First-principles data

N12 run on YZnAl (space group Imm2) finished: cell volume (12 atoms) = 241.2 Å³
HSE run on In3NPAs (space group Cm) finished: cell volume (Z = 2) = 270.3 Å³